Calculations on monoclinic Ba2 H7 Mn1 (Cm, #8) with PET-OMat-S+D3(BJ) (machine-learned potential) yield a volume of the unit cell of 257.9 Å³ and a number of formula units Z of 2.

Calculations on orthorhombic Co3 Li1 O4 (Pmn2$_{1}$, #31) with r2SCAN yield a volume of the unit cell of 175.7 Å³, a number of atoms in the cell of 16 and a volume per atom of 10.98 Å³.

Calculations on tetragonal Al1 Ba1 In3 (I4mm, #107) with PBEsol yield a volume of the unit cell (10 atoms) of 274.0 Å³.

With HSE06, we obtain for tetragonal Ca1 Ru1 Sn1 (P4/nmm, #129) a volume of the unit cell (6 atoms) of 142.7 Å³.

With PBE, we obtain for monoclinic cesium tetraiodomercurate(II) (P2$_{1}$/m, #11) a volume of the unit cell of 757.4 Å³ and a number of formula units Z of 2.

With LDA, we obtain for thortveitite-type manganese(II) pyroarsenate (remark: not the ground state) a volume of the unit cell (Z = 2) of 265.4 Å³.

Calculations on tetragonal Cd2 Se3 Zn1 (I-4m2, #119) with Stillinger-Weber (force field) yield a volume of the unit cell (Z = 2) of 311.2 Å³.

With PBEsol, we obtain for tetragonal Al2 Ba1 Hf1 O6 (P4/mmm, #123) a volume of the unit cell of 103.2 Å³, a number of atoms in the cell of 10 and a volume per atom of 10.32 Å³.

With r2SCAN, we obtain for monoclinic Cd1 Cu1 Ta4 W4 (C2/m, #12) a volume of the unit cell (Z = 4) of 668.0 Å³.

With PET-OMat-S (machine-learned potential), we obtain for cubic Al1 Ga3 N4 (P-43m, #215) a volume of the unit cell of 91.73 Å³ and a number of formula units Z of 1.

Calculations on delta-titanium dihydride (Fm-3m, #225) with PBE yield a volume of the unit cell of 86.60 Å³ and a number of atoms in the cell of 12.

Calculations on tetragonal Sr5 Tl4 Zn1 (P4/mmm, #123) with r2SCAN yield a volume of the unit cell (10 atoms) of 327.7 Å³.